DFT results

HSE06+D3(BJ) predicts that Bi2Se2IBr [Pm] has a cell volume (6 atoms) of 190.7 Å³ and a volume per atom of 31.79 Å³.
DFT-r2SCAN predicts that Ca4Co3C5 [P-1] has a cell volume of 189.2 Å³ and a number of formula units Z of 1.
DFT-r2SCAN predicts that Ba₃Au₂P₄ [C2/m] has a cell volume (Z = 2) of 451.2 Å³.
DFT-r2SCAN predicts that PrNi₂Si₂ [I4/mmm] has a cell volume (10 atoms) of 158.4 Å³.
PET-MAD-S 1.6 (machine-learned potential) gives CsCl-type ZnAu a cell volume of 31.20 Å³, a number of formula units Z of 1 and a volume per atom of 15.60 Å³.
optB88-vdW gives Sn₇C [P-43m] a cell volume of 245.8 Å³ and a number of atoms in the cell of 8.
DFT-r2SCAN gives CoRh₂ [Cm] a cell volume of 156.5 Å³, a number of atoms in the cell of 12 and a volume per atom of 13.04 Å³.
PET-OMat-S (machine-learned potential) gives Ta₂WC₃ [P-3m1] a cell volume of 65.85 Å³ and a number of atoms in the cell of 6.
r²SCAN+U gives PbFeCr₂F₈ [P-1] a cell volume of 167.9 Å³ and a number of formula units Z of 1.
DFT-r2SCAN gives NaCa₃B₈C₁₂ [Pmm2] a cell volume (24 atoms) of 273.1 Å³ and a volume per atom of 11.38 Å³.
MACE-MPA-0 (machine-learned potential) gives K₆ZnS₄ [P6₃mc] a cell volume of 650.1 Å³ and a number of atoms in the cell of 22.
r²SCAN+rVV10 gives SrCaMg [P4/nmm] a cell volume (6 atoms) of 233.5 Å³.
DFT-r2SCAN gives CoNi₂Pt₂ [C2] a cell volume of 127.4 Å³ and a number of formula units Z of 2.
AM05 gives CuAlS2 [R3m] a cell volume (hexagonal axes) of 222.5 Å³, a number of formula units Z of 3 and a volume per atom of 18.54 Å³.
DFT-r2SCAN predicts that Lu₂NiIn [Fm-3m] has a cell volume of 343.2 Å³ and a number of atoms in the cell of 16.
DFT-HSE06 gives barium peroxide (BaO₂) [Cmcm] (remark: doubtful: it relaxed to a cell whose proportions differ from the given one's by over 8%) a cell volume of 249.9 Å³ and a number of formula units Z of 4.
DFT-r2SCAN gives Co₂Ni₆Cu₃ [R-3m] a cell volume (hexagonal axes) of 354.8 Å³ and a number of formula units Z of 3.
SevenNet-0 (machine-learned potential) predicts that W₂Ta₂Ge₃Si₅ [Pm] has a cell volume of 179.5 Å³, a number of formula units Z of 1 and a volume per atom of 14.95 Å³.
DFT-r2SCAN gives Y3CuGa3 [C2/m] a cell volume (Z = 4) of 607.9 Å³ and a volume per atom of 21.71 Å³.
DFT-PBE predicts that tellurium-I has a cell volume (3 atoms) of 105.0 Å³.
DFT (LDA) gives Bi₂Sb₂Se₃STe₂ [R3m] a cell volume (hexagonal axes) of 1658 Å³ and a number of atoms in the cell of 60.
r²SCAN+rVV10 gives Sc₂OTe₂ [I4/mmm] a cell volume (Z = 2) of 253.1 Å³.
DFT-PBEsol predicts that CdGeAsSb [Cc] has a cell volume of 445.4 Å³ and a number of formula units Z of 4.
DFT (LDA) gives MgAl₂Te₄ [P-42m] a cell volume of 213.9 Å³ and a number of formula units Z of 1.